MgGaSiN3 [Cc] by DFT-HSE06 -> smallest first-neighbour distance of silicon 1.714 Å, longest Si–X distance (X = first-shell neighbor) 1.775 Å